We ran r²SCAN+rVV10 on USc2Na2Se6 (space group C2/m, no. 12) and found that its avg. Bader charge (Na) is 0.86 e, its avg. Bader charge (Sc) is 1.81 e, its avg. Bader charge (U) is 1.99 e and its avg. Bader charge (Se) is -1.22 e.
When ordered Hf0.75Ti0.25O2 (space group I-42m, no. 121) is calculated with DFT-r2SCAN, the avg. Bader charge (Hf) is 2.75 e, the avg. Bader charge (Ti) is 2.31 e and the avg. Bader charge (O) is -1.32 e.
When AuNiBa2As2 (space group P-6m2, no. 187) is calculated with r²SCAN+rVV10, the avg. Bader charge (Ba) is 1.30 e, the avg. Bader charge (Ni) is -0.23 e, the avg. Bader charge (Au) is -0.63 e and the avg. Bader charge (As) is -0.87 e.
When K6H4S (space group Cmcm) is calculated with r²SCAN+rVV10, the avg. Bader charge (K) is 0.78 e, the avg. Bader charge (H) is -0.78 e and the avg. Bader charge (S) is -1.53 e.
When V5Li9Si2O16 (space group P-1, no. 2) is calculated with r²SCAN+U, the avg. Bader charge (Li) is 0.90 e, the avg. Bader charge (V) is 1.88 e, the avg. Bader charge (Si) is 3.30 e and the avg. Bader charge (O) is -1.51 e.
When Zn6Ti5Hf (space group Immm, no. 71) is calculated with DFT-r2SCAN, the avg. Bader charge (Hf) is 1.05 e, the avg. Bader charge (Ti) is 1.08 e and the avg. Bader charge (Zn) is -1.07 e.
We ran r²SCAN+rVV10 on PdNi3Se8 (space group C2/m, no. 12) and found that its avg. Bader charge (Ni) is 0.51 e, its avg. Bader charge (Pd) is 0.29 e and its avg. Bader charge (Se) is -0.23 e.
When AgDySb2 (space group P4/nmm, no. 129) is calculated with DFT-r2SCAN, the avg. Bader charge (Dy) is 1.60 e, the avg. Bader charge (Ag) is -0.14 e and the avg. Bader charge (Sb) is -0.73 e.
When IrCoLa2N (space group P4/mmm, no. 123) is calculated with DFT-r2SCAN, the avg. Bader charge (La) is 1.54 e, the avg. Bader charge (Co) is 0.20 e, the avg. Bader charge (Ir) is -1.68 e and the avg. Bader charge (N) is -1.59 e.
When Cd2MnSbO6 (space group C2/m) is calculated with r²SCAN+U, the avg. Bader charge (Cd) is 1.34 e, the avg. Bader charge (Mn) is 1.88 e, the avg. Bader charge (Sb) is 3.05 e and the avg. Bader charge (O) is -1.27 e.
When Rb2Re3S6 (space group C2/c) is calculated with DFT-r2SCAN, the avg. Bader charge (Rb) is 0.83 e, the avg. Bader charge (Re) is 1.00 e and the avg. Bader charge (S) is -0.77 e.
When PtFe4 (space group I4/m, no. 87) is calculated with DFT-r2SCAN, the avg. Bader charge (Fe) is 0.26 e and the avg. Bader charge (Pt) is -1.05 e.
When K3CaIr2O9 (space group P63/mmc) is calculated with DFT-r2SCAN, the avg. Bader charge (K) is 0.88 e, the avg. Bader charge (Ca) is 1.61 e, the avg. Bader charge (Ir) is 2.31 e and the avg. Bader charge (O) is -0.98 e.
When Rh3V (space group P63/mmc, no. 194) is calculated with DFT-r2SCAN, the avg. Bader charge (V) is 1.28 e and the avg. Bader charge (Rh) is -0.43 e.
We ran r²SCAN+U+rVV10 on MnLi2RbCl6 (space group P1, no. 1) and found that its avg. Bader charge (Rb) is 0.87 e, its avg. Bader charge (Li) is 0.91 e, its avg. Bader charge (Mn) is 1.61 e and its avg. Bader charge (Cl) is -0.72 e.
We ran DFT-r2SCAN on VTiSi2As2 (space group P4mm, no. 99) and found that its avg. Bader charge (Ti) is 1.38 e, its avg. Bader charge (V) is 1.06 e, its avg. Bader charge (Si) is -0.45 e and its avg. Bader charge (As) is -0.77 e.
When NbRhSr4O8 (space group Cmmm, no. 65) is calculated with DFT-r2SCAN, the avg. Bader charge (Sr) is 1.60 e, the avg. Bader charge (Rh) is 1.40 e, the avg. Bader charge (Nb) is 2.77 e and the avg. Bader charge (O) is -1.32 e.
We ran DFT-r2SCAN on Sc3RuCu2 (space group Cmmm) and found that its avg. Bader charge (Sc) is 1.49 e, its avg. Bader charge (Ru) is -1.89 e and its avg. Bader charge (Cu) is -1.30 e.
We ran DFT-r2SCAN on Fe5Ir3 (space group Cmmm) and found that its avg. Bader charge (Fe) is 0.59 e and its avg. Bader charge (Ir) is -0.98 e.
When CdEr2S4 (space group Fd-3m, no. 227) is calculated with DFT-r2SCAN, the avg. Bader charge (Er) is 1.99 e, the avg. Bader charge (Cd) is 1.02 e and the avg. Bader charge (S) is -1.25 e.
We ran DFT-r2SCAN on ReMgSr2N4 (space group P21/m, no. 11) and found that its avg. Bader charge (Sr) is 1.47 e, its avg. Bader charge (Mg) is 1.68 e, its avg. Bader charge (Re) is 2.00 e and its avg. Bader charge (N) is -1.66 e.
We ran DFT-r2SCAN on NiFe4 (space group Fmmm, no. 69) and found that its avg. Bader charge (Fe) is 0.07 e and its avg. Bader charge (Ni) is -0.27 e.
When Cr2LaNaO8 (space group I-4m2, no. 119) is calculated with DFT-r2SCAN, the avg. Bader charge (Na) is 0.91 e, the avg. Bader charge (La) is 2.28 e, the avg. Bader charge (Cr) is 2.20 e and the avg. Bader charge (O) is -0.95 e.
We ran DFT-r2SCAN on OsNa3O5 (space group P3121, no. 152) and found that its avg. Bader charge (Na) is 0.89 e, its avg. Bader charge (Os) is 2.64 e and its avg. Bader charge (O) is -1.06 e.